Simulation summary

compound	space group	case	functional	remark	result
Bi2OS2	P4/nmm	-	r2SCAN+rVV10	-	constant-volume heat capacity at 50 K 43.5 J/(mol K); constant-volume heat capacity at 100 K 77.0 J/(mol K); constant-volume heat capacity at 200 K 105.0 J/(mol K); constant-volume heat capacity at 298 K 114.5 J/(mol K); constant-volume heat capacity at 600 K 122.0 J/(mol K); constant-volume heat capacity at 1000 K 123.5 J/(mol K)
Mn4GaSe8	F-43m	-	r2SCAN	-	energy above the convex hull 24 meV per atom; E_coh 3.49 eV atom⁻¹; electronic DOS g(E_F) 0.24 per eV per atom; band-structure Sommerfeld coefficient γ_band 7.3 mJ/(mol K²); crystal density 5.32 g/cm^3
rhombohedral SrCa2Pd7Pt2	R-3m	-	r2SCAN	-	energy above the convex hull 76 meV per atom; E_coh 4.41 eV atom⁻¹; electronic DOS g(E_F) 0.85 per eV per atom; band-structure Sommerfeld coefficient γ_band 24.0 mJ/(mol K²); crystal density 9.67 g/cm^3; ΔH_f (incl. SOC) -0.567 eV atom⁻¹
L21 Ni2TaAl	-	-	r2SCAN	-	constant-volume heat capacity at 50 K 29.6 J/(mol K); constant-volume heat capacity at 100 K 61.6 J/(mol K); constant-volume heat capacity at 200 K 86.0 J/(mol K); constant-volume heat capacity at 298 K 92.8 J/(mol K); constant-volume heat capacity at 600 K 98.0 J/(mol K); constant-volume heat capacity at 1000 K 99.2 J/(mol K)
orthorhombic MgCrBO4	Pnma	-	r2SCAN+U	-	constant-volume heat capacity at 50 K 4.2 J/(mol K); constant-volume heat capacity at 100 K 24.5 J/(mol K); constant-volume heat capacity at 200 K 73.5 J/(mol K); constant-volume heat capacity at 298 K 107.8 J/(mol K); constant-volume heat capacity at 600 K 151.2 J/(mol K); constant-volume heat capacity at 1000 K 165.2 J/(mol K)
orthorhombic ordered TaGa0.5Al0.5	Cmcm	-	r2SCAN	-	energy above the convex hull 76 meV per atom; E_coh 5.87 eV atom⁻¹; electronic DOS g(E_F) 0.43 per eV per atom; band-structure Sommerfeld coefficient γ_band 2.04 mJ/(mol K²); crystal density 11.72 g/cm^3; ΔH_f (incl. SOC) -0.296 eV atom⁻¹
tetragonal KAu3In4	P4/mmm	-	r2SCAN	-	energy above the convex hull 22 meV per atom; E_coh 2.92 eV atom⁻¹; electronic DOS g(E_F) 0.39 per eV per atom; band-structure Sommerfeld coefficient γ_band 7.36 mJ/(mol K²); crystal density 9.01 g/cm^3; ΔH_f (incl. SOC) -0.340 eV atom⁻¹
trigonal MgSc2S3	P-3m1	-	r2SCAN, harmonic	-	r2SCAN first phonon gap ω_top/ω_bottom (no gap = 1) 1.04; zero-point energy (ZPE) calculated with r2SCAN 42.9 meV per atom; vib. entropy (298 K, r2SCAN) 152.4 J/(mol K)
rhombohedral Ti3NbB4	R-3m	-	PBEsol+DMFT	-	Sommerfeld constant 10.248 mJ/(mol K²)
monoclinic Ba2SrMoO6	P2_1/c	-	a learned potential, quasi-harmonic to first order, at constant pressure, on a structure that the potential relaxed and DFT didn't	-	C_p at 300 K (MLIP) 208 J/(mol K)
Ni6AgSb	P-6m2	on the lattice of Ni6InSb	PBEsol+DMFT	-	Sommerfeld constant 52.008 mJ/(mol K²)
SiCaOxNy glass (Si:Ca = 77:23, O:N = 48:52)	-	-	r2SCAN+rVV10	a learned potential made the glass	vibrational contribution to the entropy at 300 K 1.62 k_B per atom; zero-point energy per atom 99.4 meV per atom
monoclinic Mg6PdIn3	P2_1/m	-	r2SCAN	-	energy above the convex hull 39 meV per atom; E_coh 2.39 eV atom⁻¹; electronic DOS g(E_F) 0.36 per eV per atom; band-structure Sommerfeld coefficient γ_band 8.4 mJ/(mol K²); crystal density 4.70 g/cm^3
monoclinic InSbS4	P2/m	-	r2SCAN+rVV10	-	constant-volume heat capacity at 50 K 33.0 J/(mol K); constant-volume heat capacity at 100 K 77.4 J/(mol K); constant-volume heat capacity at 200 K 122.4 J/(mol K); constant-volume heat capacity at 298 K 136.2 J/(mol K); constant-volume heat capacity at 600 K 146.4 J/(mol K); constant-volume heat capacity at 1000 K 148.2 J/(mol K)
tetragonal RhPtAu2	P4mm	-	r2SCAN	-	energy above the convex hull 64 meV per atom; E_coh 4.44 eV atom⁻¹; electronic DOS g(E_F) 0.62 per eV per atom; band-structure Sommerfeld coefficient γ_band 5.80 mJ/(mol K²); crystal density 17.86 g/cm^3; ΔH_f (incl. SOC) 0.043 eV atom⁻¹
hexagonal PdAuO2	P6_3/mmc	-	PBEsol+DMFT	-	Sommerfeld constant 10.136 mJ/(mol K²)